Q: What does DFT-r2SCAN give for CrAlGd₃S₇ [P1, #1]?
A: The average vibrational frequency of the gadolinium atoms is 98 1/cm, the average vibrational frequency of the aluminum atoms is 340 1/cm, the average vibrational frequency of the chromium atoms is 178 1/cm and the average vibrational frequency of the sulfur atoms is 239 1/cm.

Q: What does DFT-r2SCAN give for ordered LiTa₀.₂₅Nb₀.₇₅O₃ [R3, #146]?
A: The average vibrational frequency of the lithium atoms is 332 1/cm, the average vibrational frequency of the tantalum atoms is 175 1/cm, the average vibrational frequency of the niobium atoms is 250 1/cm and the average vibrational frequency of the oxygen atoms is 436 1/cm.

Task: estimate the DFT-r2SCAN result for Ti₂B₃ [Cmcm, #63].
Answer: average vibrational frequency of the titanium atoms 304 1/cm and average vibrational frequency of the boron atoms 637 1/cm

Q: What does r²SCAN+U give for MoZnF₆ [R3̄, #148]?
A: The average vibrational frequency of the zinc atoms is 183 1/cm, the average vibrational frequency of the molybdenum atoms is 261 1/cm and the average vibrational frequency of the fluorine atoms is 282 1/cm.

Task: estimate the r²SCAN+rVV10 result for InLuBa₂Se₅ [Cmc2₁, #36].
Answer: average vibrational frequency of the barium atoms 87 1/cm, average vibrational frequency of the lutetium atoms 96 1/cm, average vibrational frequency of the indium atoms 124 1/cm and average vibrational frequency of the selenium atoms 132 1/cm